PBEsol gives the lithium ytterbium oxide LiYbO₂ (space group R3̄m, No. 166) a mean electron effective mass of 0.76 m_e.
r²SCAN predicts that Zr4InSnN2 (space group P-6m2) has a nearest neighbours (Zr–N) of 2.26 Å, a nearest neighbours (Zr–Sn) of 3.06 Å and a nearest neighbours (Zr–In) of 3.13 Å.
PBEsol predicts that ZrMnZn3Cu (space group R3m) has a volume of 14 Å³/atom.
PBEsol+SOC gives ordered Ti₀.₂Hf₀.₈ (space group R3̄m, No. 166) (remark: doubtful) a density of states within about 0.2 eV of the Fermi level of 1.989 states/eV per atom and a largest spin moment on one atom of 0.004 μB.